Computed values

When positive charge carriers (holes) in GaVO4 (No. 82) is calculated with HSE06+SOC (remark: The holes are so heavy that they may hop rather than move in bands, which the calculation assumes), the peak τ-scaled power factor σS²/τ at 300 K is 20 ×10¹⁰ W/(m K² s), the peak τ-scaled power factor σS²/τ at 600 K is 22 ×10¹⁰ W/(m K² s) and the peak τ-scaled power factor σS²/τ at 900 K is 20 ×10¹⁰ W/(m K² s). We ran HSE06 on n-type conduction in DyBi2O4Cl (No. 123) and found that its peak τ-scaled power factor σS²/τ at 300 K is 2.3 ×10¹⁰ W/(m K² s), its peak τ-scaled power factor σS²/τ at 600 K is 6.5 ×10¹⁰ W/(m K² s) and its peak τ-scaled power factor σS²/τ at 900 K is 12 ×10¹⁰ W/(m K² s). When n-type conduction in sodalite-type Mg4P6N12S is calculated with r²SCAN+SOC, the peak τ-scaled power factor σS²/τ at 300 K is 2.8 ×10¹⁰ W/(m K² s), the peak τ-scaled power factor σS²/τ at 600 K is 7.5 ×10¹⁰ W/(m K² s) and the peak τ-scaled power factor σS²/τ at 900 K is 18 ×10¹⁰ W/(m K² s). We ran HSE06+SOC on n-type conduction in K3Cu3As2 (No. 166) and found that its peak τ-scaled power factor σS²/τ at 300 K is 14 ×10¹⁰ W/(m K² s), its peak τ-scaled power factor σS²/τ at 600 K is 41 ×10¹⁰ W/(m K² s) and its peak τ-scaled power factor σS²/τ at 900 K is 71 ×10¹⁰ W/(m K² s).